DFT results

AgPtC (space group P$\bar{3}$m1, No. 164); r2SCAN; conventional cell volume (Z = 2) 82.44 Å³; volume per atom 13.74 Å³
Be$_{3}$Cu$_{2}$Se$_{4}$ (space group P$\bar{4}$m2, No. 115); r2SCAN; volume of the conventional unit cell (Z = 1) 151.3 Å³
URuS3 (space group Pnma); r2SCAN; volume of the unit cell 366.6 Å³; number of formula units Z 4; volume per atom 18.33 Å³
Sn$_{3}$Mn$_{8}$Ca$_{4}$Na$_{4}$Sb$_{5}$ (space group P4mm, No. 99); r2SCAN; unit cell volume (Z = 1) 596.2 Å³
TaTiSi (space group P4/nmm, No. 129); r2SCAN; unit cell volume 93.05 Å³; number of formula units Z 2
GaNaSe$_{2}$S (space group Cm, No. 8); HSEsol; unit cell volume (10 atoms) 231.7 Å³; volume per atom 23.17 Å³
TaSiC$_{2}$ (space group P6$_{3}$mc, No. 186); PBEsol; volume of the conventional unit cell (8 atoms) 97.57 Å³; volume per atom 12.20 Å³
SnGeSe$_{4}$ (space group P2$_{1}$/c, No. 14); PBEsol; cell volume V 310.0 Å³; number of atoms in the cell 12; volume per atom 25.83 Å³